At the r2SCAN+D3(BJ) level, HfSSe<sub>3</sub>Zr (space group No. 12) shows a unit-cell volume (24 atoms) of 590.9 Å³.